We ran r2SCAN on Mg3Cu2In (P4/mmm) (-0.75% biaxial strain in the (001) plane) and found that its lowest optical phonon at the zone centre (negative if imaginary) is 60.37 cm⁻¹.
We ran PET-OMat-S (machine-learned potential) on SrNiGe3 (#107) and found that its lowest optical phonon at the zone centre (negative if imaginary) is 98.28 cm⁻¹.
When 2H-tungsten disulphide (#194) (+1.12% shear, axes [11-20] and [0001]) is calculated with GFN1-xTB (tight binding) (remark: doubtful: it relaxed to a cell whose proportions differ from the given one's by over 8%), the lowest optical phonon at the zone centre (negative if imaginary) is 22.26 cm⁻¹.
When TaAuNi2 (#139) is calculated with HSE06, the lowest optical phonon at the zone centre (negative if imaginary) is 101.6 cm⁻¹.